First-principles data

Within r²SCAN+U+rVV10, CrICl2 in C2/m, monoclinic is found to have an energy above hull of 9 meV/atom, a density of 3.92 g/cm³ and a formation energy with spin-orbit coupling of -1.128 eV/atom. When CrICl2 (phase not stated) is measured, the formation enthalpy is -100 kcal/mol (298 K). Within r²SCAN+U, WTaBa2O6 in Fm-3m, cubic is found to have an energy above hull of 33 meV/atom and a density of 8.77 g/cm³. Cr2Ba2CsF11 in I4/mmm, tetragonal was studied in r²SCAN+U, where its energy above hull equals 0.0 meV/atom and its density equals 4.34 g/cm³. NpRb3S4 in P2/c, monoclinic was studied in r²SCAN+rVV10, where its energy above hull equals 44 meV/atom, its cohesive energy equals 3.99 eV/atom, its density equals 4.18 g/cm³ and its formation energy with spin-orbit coupling equals -1.538 eV/atom. MoUBa2O6 in Fm-3m, cubic was studied in r²SCAN+U, where its energy above hull equals 0.0 meV/atom and its density equals 7.57 g/cm³. Within DFT (r2SCAN), RaSeO3 in P21/m is found to have an energy above hull of 0.0 meV/atom, a cohesive energy of 4.52 eV/atom, a density of 6.25 g/cm³ and a formation energy with spin-orbit coupling of -2.009 eV/atom. Within DFT (r2SCAN), Np3PtK2O12 in R-3m, rhombohedral is found to have an energy above hull of 71 meV/atom, a cohesive energy of 5.49 eV/atom, a density of 6.27 g/cm³ and a formation energy with spin-orbit coupling of -2.519 eV/atom. Within r²SCAN+rVV10, C10H16O5 in P-1, triclinic is found to have an energy above hull of 127 meV/atom, a cohesive energy of 4.60 eV/atom and a density of 1.44 g/cm³. Within r²SCAN+rVV10, Cs2NaNbI6 in Fm-3m is found to have an energy above hull of 42 meV/atom, a cohesive energy of 3.06 eV/atom, a density of 4.59 g/cm³ and a formation energy with spin-orbit coupling of -1.223 eV/atom. In3ICl2 in I4/mmm, tetragonal was studied in r²SCAN+rVV10, where its energy above hull equals 116 meV/atom, its cohesive energy equals 2.73 eV/atom, its density equals 4.31 g/cm³ and its formation energy with spin-orbit coupling equals -0.720 eV/atom. LiCu2BP2O10H2 in C2/c, monoclinic was studied in r²SCAN+U, where its energy above hull equals 8 meV/atom and its density equals 3.53 g/cm³. When LiCu2BP2O10H2 (monoclinic) is measured, the density is 3.528 g/cm³ (single crystal, X-ray density). Within r²SCAN+rVV10, RbScI4 in C2/c is found to have an energy above hull of 65 meV/atom, a cohesive energy of 3.29 eV/atom, a density of 3.44 g/cm³ and a formation energy with spin-orbit coupling of -1.459 eV/atom. ErPrK2S4 in P2/m, monoclinic was studied in r²SCAN+rVV10 (remark: 4f levels left out), where its energy above hull equals 12 meV/atom and its density equals 4.04 g/cm³. Within r²SCAN+rVV10, Sr3Sc2O5Br2 in I4/mmm is found to have an energy above hull of 1 meV/atom, a cohesive energy of 5.93 eV/atom and a density of 4.71 g/cm³. Ra2P7I in P21/m, monoclinic was studied in r²SCAN+rVV10, where its energy above hull equals 0.0 meV/atom, its cohesive energy equals 3.81 eV/atom, its density equals 4.72 g/cm³ and its formation energy with spin-orbit coupling equals -0.843 eV/atom. Hg2Cs2P2Se6 in C2/m, monoclinic was studied in r²SCAN+rVV10, where its energy above hull equals 73 meV/atom, its cohesive energy equals 2.76 eV/atom, its density equals 5.26 g/cm³ and its formation energy with spin-orbit coupling equals -0.565 eV/atom. V3K2CsF12 in P-1, triclinic was studied in r²SCAN+U, where its energy above hull equals 45 meV/atom and its density equals 3.17 g/cm³. C14H13N3O4S2 in P-1 was studied in r²SCAN+rVV10, where its energy above hull equals 244 meV/atom, its cohesive energy equals 4.94 eV/atom and its density equals 1.67 g/cm³. Within DFT (r2SCAN), KLiCdS2 in P3m1 is found to have an energy above hull of 10 meV/atom, a cohesive energy of 3.11 eV/atom and a density of 3.17 g/cm³. Nb3SeICl6 in P3m1, trigonal was studied in r²SCAN+rVV10, where its energy above hull equals 7 meV/atom, its cohesive energy equals 4.43 eV/atom, its density equals 4.34 g/cm³ and its formation energy with spin-orbit coupling equals -1.484 eV/atom. Within r²SCAN+rVV10, K3UV2Se6 in C2/m is found to have an energy above hull of 0.0 meV/atom, a cohesive energy of 4.30 eV/atom, a density of 5.09 g/cm³ and a formation energy with spin-orbit coupling of -1.398 eV/atom. Re2O3Cl7 in P21/c was studied in r²SCAN+rVV10, where its energy above hull equals 0.0 meV/atom, its cohesive energy equals 3.94 eV/atom, its density equals 4.19 g/cm³ and its formation energy with spin-orbit coupling equals -1.116 eV/atom. Within DFT (r2SCAN), TbBO3 in Ama2, orthorhombic (remark: 4f levels left out) is found to have an energy above hull of 90 meV/atom and a density of 6.05 g/cm³. Na5Ni2(CO3)2(PO4)2 in Pm was studied in r²SCAN+U, where its energy above hull equals 21 meV/atom and its density equals 3.08 g/cm³.